Computed values

Sc6Co5Ir (Cmmm) by r²SCAN => Co-projected spin moment magnitude from a calculation with spin-orbit coupling 1.22 μB
monoclinic RbLi2Ga2B3O9 (P2/c), at T = 600 K by r²SCAN => third-order force as a percentage of the second-order force for classical thermal displacements 21
monoclinic PdHgP2O7 (C2/c), conduction electrons by r2SCAN + spin-orbit coupling => highest power factor normalised by the relaxation time at 300 K 10 ×10¹⁰ W/(m K² s), highest power factor normalised by the relaxation time at 600 K 17 ×10¹⁰ W/(m K² s), highest power factor normalised by the relaxation time at 900 K 18 ×10¹⁰ W/(m K² s)
CaCu5-type Cu5Sr by r²SCAN => plasma frequency 5.9 eV, root mean square electron velocity on the Fermi surface 0.67 ×10⁶ m/s, Allen–Dynes logarithmically averaged phonon energy 14 meV, Allen–Dynes root-mean-square phonon frequency ω2 16 meV, EPC constant λ × second moment of the phonon energy ⟨ω²⟩ 76 meV², phonon energy ħω where cumulative λ(ω) reaches λ/2 15 meV
triclinic C23H14O3 (P-1) by r2SCAN+rVV10 => mean atomic volume 9.9 Å³ per atom
rhombohedral AlSbO3 (R3m) by r²SCAN => total magnetic moment per atom 0.00 Bohr magnetons per atom
orthorhombic Sn5Sc2 (Pmmn) by r²SCAN (remark: metallic, and in good metals electrons carry most of the heat) => Pugh's ductility index (B/G) 1.71, longitudinal elastic wave velocity (vl) 4.23 km/s, transverse sound velocity 2.43 km/s, average sound velocity 2.70 km/s, characteristic Debye temperature Θ 277 K, theoretical minimum κL 0.60 W/(m K)
BaIrAl2 (Cmcm) by r²SCAN => electronic density of states N(EF) with SO coupling 0.43 per eV per atom
cubic cadmium(II) oxide (Pm-3m) by HSE06 with spin-orbit coupling => HSE06 separation of the Weyl nodes closest to the Fermi level 0.00 Å⁻¹, log10 of the conduction electron concentration in cm⁻³ at 300 K (HSE06) 19.5
orthorhombic LuSeO3Cl (Pnma), at T = 300 K by r²SCAN => a-axis lattice thermal conductivity 1.2 W/(m K), phonon thermal conductivity along b 3.9 W/(m K), lattice thermal conductivity along the c axis 2.2 W/(m K)
monoclinic CdV2Br6 (C2/m), two-dimensional crystal, 1-layer by r2SCAN+D3(BJ) (remark: not the ground state) => energy of cleavage 0.22 J m-2
trigonal AcLi2KSb2 (P-3m1) by r2SCAN+rVV10 => me* (∥ ab) 0.50 mₑ, conduction-band effective mass along c 1.5 mₑ
cubic Au4CaAs (F-43m) by r²SCAN => CIELAB lightness 79, CIELAB red-green coordinate a* 1, CIELAB b* 1, C*ab 1
hexagonal Al3IrTi2 (P6_3/mmc) by r²SCAN => volume dependence of the magnetic moment, ∂ln m/∂ln V 1.97, bulk modulus 149 GPa
monoclinic PdNa2S8O26 (P2_1/c) by r²SCAN => 4d-projected electron count per Pd site in the occupied bands 8.5, palladium 4d band centre (filled states only, valence band top at zero) -1.17 eV, 3p-projected electron count per S site in the occupied bands 1.2, sulfur 3p band centre (filled states only, valence band top at zero) -6.85 eV, 2p-projected electron count per O site in the occupied bands 4.6, oxygen 2p band centre (filled states only, valence band top at zero) -4.00 eV
orthorhombic HgTbCsSe3 (Cmcm) by r2SCAN+rVV10 => ΔHf -1.47 eV atom⁻¹
orthorhombic NiCoSi (Pnma), (001) surface plane, 10.5-Å-thick slab by GGA-PBEsol => near-Fermi-level density of states (DOS, window half-width ≈ 0.2 eV) 0.959 states/eV per atom
TaV4CoGa4 (P4/m), double counting: fixed, bands: pbesol, kelvin: 600 by PBEsol+DMFT at 600 K with a fixed double counting, paramagnetic => Eg (DMFT, paramagnetic) 0.0 eV, m*/m_band (DMFT) 1.62, Sommerfeld coefficient γ per formula unit from DMFT 31.8 mJ/(mol K²), largest long-lived local moment along one axis in paramagnetic DMFT 0.70 μB, max. local √⟨m_z²⟩ (DMFT) 1.92 μB
amorphous zirconium-oxygen (33.3 at.% Zr and 66.7 at.% O), Ta replacing Zr (Ta_Zr), site average by HSE (remark: this method failed its lab check; a learned potential made the glass) => (+/0) charge transition level above the VBM 4.41 eV, (+/0) charge transition level below the CBM 0.80 eV, (0/−) charge transition level above the VBM 4.58 eV, (0/−) charge transition level below the CBM 0.62 eV, (+/−) charge transition level above the VBM 4.50 eV, (+/−) charge transition level below the CBM 0.71 eV
monoclinic Sr2GeSe4 (P2_1) by r2SCAN+rVV10 => distance to the convex hull 7 meV atom⁻¹, cohesive energy 4.19 eV atom⁻¹, mass per unit volume 4.71 g cm⁻³; vs experiment: Sr2GeSe4 (orthorhombic, Ama2): density = 4.66 g/cm³ (calculated from lattice parameters)
trigonal Na2Mg6C7O21 (P-3c1) by r²SCAN => total magnetic moment per atom 0.00 Bohr magnetons per atom
trigonal RbFr3Te2O8 (P-3m1) by r²SCAN => mean atoms-in-molecules (AIM) basin volume for Fr 41.3 Å3, mean atoms-in-molecules (AIM) basin volume for Rb 25.2 Å3, mean atoms-in-molecules (AIM) basin volume for Te 13.2 Å3, mean atoms-in-molecules (AIM) basin volume for O 20.2 Å3
tetragonal InZr2ScN (P4/mmm) by r²SCAN => imaginary part of the interband dielectric function at 0.5 eV 22, imaginary part of the interband dielectric function at 0.75 eV 25, imaginary part of the interband dielectric function at 1 eV 21, imaginary part of the interband dielectric function at 1.25 eV 17, imaginary part of the interband dielectric function at 1.5 eV 13, imaginary part of the interband dielectric function at 2 eV 19
beta-PbLi (Pm-3m) by r²SCAN (remark: metallic, and in good metals electrons carry most of the heat) => Pugh's ductility index (B/G) 3.29, longitudinal elastic wave velocity (vl) 2.49 km/s, transverse sound velocity 1.16 km/s, average sound velocity 1.31 km/s, characteristic Debye temperature Θ 138 K, theoretical minimum κL 0.34 W/(m K)
orthorhombic PtRhNiGe (Fmmm) by r²SCAN => μ0M 0.20 T, spin polarisation at the Fermi level -37 %
orthorhombic monostrontium ruthenate (Cmcm) by r2SCAN shifted to the HSE06 gap => theoretical onset energy in excess of the band gap Eg 0.03 eV, 589 nm absorption coefficient due to k-conserving transitions 10 per μm, limiting efficiency of a 0.5-micrometre-thick solar cell based on the direct absorption spectrum 23.0 %
tetragonal ordered Cd0.5Zn0.5GeP2 (I-4), C replacing P (C_P) by DD-RSH-CAM (remark: further charges may be stable) => (+/−) charge transition level above the VBM 0.05 eV, (+/−) charge transition level below the CBM 1.86 eV
Co2AuTe4 (Fd-3m) by r²SCAN => real part of the dielectric constant at a wavelength of 633 nm 2.0, ε″(633 nm) 16
orthorhombic Al2Co3B2 (Cmmm) by r²SCAN => fraction of the positive contribution to thermal expansion canceled by modes with negative Grüneisen parameters at 300 K (r2SCAN) 0.00 %, fully quasi-harmonic mean linear thermal expansivity at T = 300 K computed with r2SCAN 9.9 ×10⁻⁶ K⁻¹, CTE-mismatch stress per kelvin on a Si substrate (r2SCAN CTE) 2.81 MPa/K
cubic SnPtLu (F-43m) by r²SCAN => ΔHf -1.11 eV atom⁻¹
Sr2PbS3 (P-3m1) by r²SCAN (remark: doubtful) => directionally averaged lattice thermal conductivity κL at 300 K 1.836 W/(m K), lattice contribution to the c-axis thermal conductivity at 300 K 1.521 W/(m K), isotropic average of the lattice thermal conductivity tensor at 300 K in the absence of isotopic disorder 1.840 W/(m K)
cubic ordered Mg0.125Zn0.875Se (F-43m) by r²SCAN => orientationally averaged static dielectric constant ε(0) 9.1, average polar optical phonon energy ħω_po 32 meV, mean energy of the phonon modes ⟨Eph⟩ 20 meV